Q: What does BEEF-vdW give for Ti2ReB2 (P4/mbm)?
A: The conventional cell volume (10 atoms) is 112.0 Å³.

Q: What does rVV10 give for diamond cubic Si (Fd-3m)?
A: The volume of the conventional unit cell is 165.5 Å³, the number of atoms in the cell is 8 and the volume per atom is 20.69 Å³.

Q: What does PBE give for LuBiTa2Se8 (Cm)?
A: The cell volume V (24 atoms) is 699.6 Å³.

Task: estimate the PET-OMat-S (machine-learned potential) result for Ag5CoAl4 (P4/mmm).
Answer: unit-cell volume (10 atoms) 163.4 Å³ and volume per atom 16.34 Å³

Q: What does PBE give for Pb3HfZr2O9 (P4/mmm)?
A: The conventional cell volume is 218.4 Å³ and the number of formula units Z is 1.

Task: estimate the PET-OMat-S+D3(BJ) (machine-learned potential) result for Cd4Hg2MgZnTe8 (P1).
Answer: unit cell volume 539.2 Å³ and number of formula units Z 1

Q: What does PBEsol give for cubic Ca2Si?
A: The cell volume (Z = 4) is 358.1 Å³ and the volume per atom is 29.84 Å³.

Q: What does r2SCAN give for MnPtAl (P6_3/mmc)?
A: The conventional cell volume is 89.34 Å³ and the number of formula units Z is 2.

Q: What does PBEsol give for alpha-quartz SiO2?
A: The unit cell volume (Z = 3) is 116.1 Å³.

Q: What does r2SCAN+rVV10 give for Li2HgSnTe4 (I-42m)?
A: The unit cell volume is 516.3 Å³, the number of atoms in the cell is 16 and the volume per atom is 32.27 Å³.

Task: estimate the PET-MAD-S 1.6 (machine-learned potential) result for TlHgCl3 (Pm-3m).
Answer: cell volume 144.8 Å³ and number of formula units Z 1

Task: estimate the MACE-MPA-0 (machine-learned potential) result for Ti2Ni5Pd (I4/mmm).
Answer: unit cell volume (Z = 2) 198.4 Å³